Computed values

formula; space group; case; functional; remark; mean distance from the doped site to its 4 nearest neighbours [Å]
orthorhombic SiS2; Ibam; Li substituting for Si, 1 in 12; r²SCAN+D3(BJ); doubtful: a label or description may not fit the structure that was computed; 2.483